DFT results

Ba-Ag compound Ba5Ag3 in I4/mcm by r2SCAN meta-GGA -> number of interstitial electrons per formula unit 0.02
cesium sodium magnesium oxide (CsNaMgO2) in C2/c by r2SCAN shifted to the HSE06 gap -> refractive index nb at 589 nm 1.77, refractive index at 589 nm at 17° to the c axis 1.78, real part of the refractive index at 589 nm with the electric field 12° off the a axis 1.80
AlSiSe in R-3m, at 300 K by r2SCAN+rVV10 -> 3rd-order/2nd-order force ratio in percent for thermal displacements with classical statistics 16, four-phonon percentage of the total scattering rate of heat-carrying phonons 7, coherences' conductivity κC as a percentage of total lattice thermal conductivity 0.00
Ba-Sr-Ca compound BaSr3Ca2 in P4/mmm by r2SCAN meta-GGA -> EFG asymmetry (Ba) 0.00, EFG asymmetry (Ca) 0.00
Ba4TeSe3 in Pmmm, positive charge carriers (holes) by r2SCAN + SOC -> Seebeck coefficient (1e+18 cm⁻³ doping, 600 K) 634 μV/K, Seebeck coefficient (1e+19 cm⁻³ doping, 600 K) 437 μV/K, Seebeck coefficient (1e+20 cm⁻³ doping, 600 K) 252 μV/K, Seebeck coefficient (1e+21 cm⁻³ doping, 600 K) 102 μV/K
Fe-Co-Pt compound Fe5Co2Pt in R3m by r2SCAN meta-GGA -> average DOS within approximately ±0.2 eV of the Fermi level 0.559 states/eV per atom, electron spin polarization in an energy window around EF -51.05 %, largest atomic spin magnetic moment 3.084 μ_B
BaPt(AsO4)2 in C2/m by r2SCAN meta-GGA -> static εr 10.4
Y-Au-Al compound Y2Au6Al in P-3m1 by r2SCAN meta-GGA -> PDOS(EF) of yttrium 4d orbitals per eV per atom of Y 0.67, PDOS(EF) of gold 5d orbitals per eV per atom of Au 0.071, PDOS(EF) of aluminum 3p orbitals per eV per atom of Al 0.37
Tl2SbTe in Fm-3m by r2SCAN meta-GGA -> cell volume per atom 30.3 Å^3/atom
hafnium zirconium palladium silicide (Hf2ZrPd4Si4) in Immm by r2SCAN meta-GGA -> worst-axis ρ0λ 116 ×10⁻¹⁶ Ω m²
rubidium nickel manganese selenide (Rb2NiMnSe4) in Fddd by r2SCAN+rVV10 -> Vzz at the Rb nucleus 2.25 ×10²¹ V/m², EFG asymmetry (Rb) 0.12, magnitude of the Rb quadrupole coupling constant 7.27 MHz, highest Rb NQR frequency 3.64 MHz, Vzz at the Ni nucleus 1.81 ×10²¹ V/m², EFG asymmetry (Ni) 0.31
Ho2CuS2O14Te2 in P-1 by r2SCAN meta-GGA -> average Ho vibrational frequency ωav 130 cm^-1, average Cu vibrational frequency ωav 207 cm^-1, average Te vibrational frequency ωav 187 cm^-1, average S vibrational frequency ωav 686 cm^-1, average O vibrational frequency ωav 480 cm^-1
lithium chromium nitride (LiCr4N5) in I4/m, (001)-oriented surface, slab: large by RPBE -> H adsorption energy (RPBE) -0.28 eV, Cl adsorption energy (RPBE) -0.68 eV, RPBE adsorption energy difference E_ads(H) − E_ads(Cl) 0.40 eV
silver cadmium gallium selenide (AgCd2GaSe4) in I-42m by r2SCAN+rVV10 -> energy above the hull (EAH) 2 meV atom⁻¹, cohesive energy per atom 3.08 eV/atom, theoretical density 5.65 g/cm^3 [experimental value: AgCd2GaSe4 (orthorhombic wurtzite superstructure): density = 5.763 g/cm³ (calculated from lattice parameters)]
strontium niobium oxide (Sr4Nb2O9) in P6_3/m by r2SCAN meta-GGA -> avg. Bader vol. (Sr) 17.5 Å³, avg. Bader vol. (Nb) 9.3 Å³, avg. Bader vol. (O) 16.3 Å³
Sc-Ti-Ni compound Sc2TiNi2 in P4/mbm by r2SCAN meta-GGA -> unscreened intraband plasma energy 2.97 eV, lowest volume plasmon energy Ep 13.27 eV, Q_LSP (−ε′/ε″) at 633 nm 0.00, solar absorptance of an opaque sample 42 %, VLT (10 nm film) 22 %, width of the photon-energy range with hyperbolic dispersion 0.00 eV
lead aluminum oxide (PbAl2O5) in Cmcm by r2SCANh -> high-frequency dielectric constant 3.78, frequency of the lowest-lying optic mode at the zone centre -93 cm^-1, frequency of the highest optical mode at the Γ point (LO–TO splitting included) 863 cm^-1
hafnium palladium silicide (Hf2PdSi2) in P4/mbm by r2SCAN meta-GGA -> 400–700 nm absorption cross section per volume of a sphere in water in the small-particle limit 13 μm²/μm³, 700–1350 nm absorption cross section per volume of a sphere in water in the small-particle limit 4.2 μm²/μm³
FeGa2S4 in I-42m, at 600 K by r2SCAN meta-GGA -> phononic part of the thermal conductivity for heat flow along the crystallographic a axis 7.7 W/(m·K), b-direction phonon thermal conductivity kph 7.7 W/(m·K), lattice thermal conductivity along [001] 6.7 W/(m·K)
Ca-Rh-In compound CaRhIn in Pnma by r2SCAN meta-GGA -> maximum phonon wavenumber 206 cm^-1, ⟨ωph⟩ 129 cm^-1, ΘD from the first moment of the phonon DOS 248 K, maximum phonon gap width Δω_max 0 cm^-1, E_ZPE 24.0 meV atom⁻¹, specific isochoric heat capacity cv at T = 298 K 0.280 J g⁻¹ K⁻¹
sodium calcium protactinium telluride (Na3Ca2PaTe6) in C2/m by r2SCAN+rVV10 -> energy above the hull (EAH) 0.0 meV atom⁻¹, cohesive energy per atom 3.88 eV/atom, theoretical density 4.99 g/cm^3, energy of formation including the spin-orbit interaction -1.407 eV/atom
Br (bromine) in Cmce by r2SCAN+rVV10 -> C44 27.9 GPa, C55 4.1 GPa, C66 7.5 GPa
Pd-In compound PdIn2 in I4/mcm by rSCAN -> cell volume per atom 20.6 Å^3/atom
BaInGe in P3m1 by r2SCAN meta-GGA -> formation enthalpy -0.61 eV/atom
CaSe (calcium selenide) in P6_3/mmc, (20-21)-oriented surface by r2SCAN meta-GGA (remark: may be polar) -> surface energy σ 0.71 J m⁻²
CdAu2SiTe4 in I-42m by r2SCAN meta-GGA (remark: without LO-TO splitting) -> maximum zone-center phonon frequency (no LO-TO splitting) 330 cm^-1
C10H8N2S in P-1 by r2SCAN+rVV10 shifted to the HSE06 gap -> direct absorption onset at α = 1 μm⁻¹ 4.19 eV, calculated offset of the absorption onset above the band gap 0.17 eV, direct absorption onset at α = 10 μm⁻¹ 4.20 eV, direct optical absorption coefficient α at λ = 589 nm 0.00 per μm, photovoltaic efficiency limit of a 0.5 μm film from direct optical transitions 0.0 %
Nb2Se3S in P-6m2 by HSE06 hybrid DFT -> calculated band gap Eg 0.00 eV
Pt impurity at the W site of the WSi2(110)/Si(111) heterointerface, 2D concentration of 1.95×10¹⁴ atoms per cm² by r2SCAN meta-GGA (remark: another sort of site lies lower; a lone dopant may differ; an idealized interface; this method failed its lab check) -> n-type Schottky barrier height 0.32 eV, p-type Schottky barrier height 0.46 eV
Sc2RuIn in Fm-3m, (100) surface by r2SCAN meta-GGA -> work function 3.65 eV
MgCaBaSbP in Cmc2_1 by r2SCAN meta-GGA (remark: signs depend on the cell's orientation) -> frequency-doubling coefficient d33 -34.5 pm/V, frequency-doubling coefficient d31 1.88 pm/V, frequency-doubling coefficient d32 1.24 pm/V
Mg-Ni-Cu compound MgNi14Cu in Amm2 by r2SCAN meta-GGA -> Ni 3d electron count per atom (filled states) 8.8, nickel 3d band centre (filled states only, Fermi level at zero) -2.22 eV, Cu 3d electron count per atom (filled states) 9.8, copper 3d band centre (filled states only, Fermi level at zero) -3.19 eV